Computed values

monoclinic HfO2 (P21/c), La on Hf's site next to Si on Hf's site by HSE06 (remark: some electrons of La_Hf–Si_Hf(-3) may be the host's own) -> metastable (-2/-3) triple acceptor level above the valence band 5.15 eV, metastable (-2/-3) triple acceptor level below the conduction band 0.54 eV
hexagonal La2O3 (P-3m1, no. 164), C_{O} defect by PBE0 (remark: the host may rearrange around C_O(+2)) -> metastable (+3/+2) triple donor level above the valence band 2.95 eV, metastable (+2/+1) double donor level above the valence band 3.40 eV